Fe5Ti3O12 (P1) / r²SCAN+U (remark: the magnetic order is undecided) / total spin moment: 4.0 μB per formula unit
Ta7S12 (C2/m) / r²SCAN+rVV10 (remark: the magnetic order is undecided) / total spin moment: 0.60 μB per formula unit
Na3Ca2WO6 (C2/m) / r²SCAN+U / total spin moment: 0.00 μB per formula unit
PbRuO3 (Pnma) / r²SCAN / total spin moment: 1.97 μB per formula unit